Within r2SCAN+rVV10, LiH4BO4 in P2 is found to have a magnetic moment of 0.0 μB per atom.
Within rev-vdW-DF2, SnGeBi2Sb2Te8 in C2/m is found to have a formation energy of -0.2 eV per atom.
Within r2SCAN, gamma-CuTi-type AgTi (-1.5% equibiaxial strain in (001)) is found to have a calculated band gap of 0.0 eV.
monoclinic Ga3InAsP3 in Cm was studied in a fit to the RPA's screening (on r2SCAN's bands), where its inverse range of the screening equals 1.22 Å⁻¹.
Within revPBE, tetragonal NbSiC in P4/nmm is found to have a volume of 12 Å³ per atom.
Within PBE, tetragonal Al2CuTi in P4/mmm is found to have a lowest optical phonon at the zone centre (negative if imaginary) of 146.3 cm⁻¹.
Ca2AgAl3 in R-3m was studied in isotropic Eliashberg theory in r2SCAN, where its superconducting temperature by isotropic Eliashberg theory in r2SCAN equals 0.3 K.
Na3As-type Na3Sb was studied in PBE, where its electron effective mass equals 0.06 electron masses.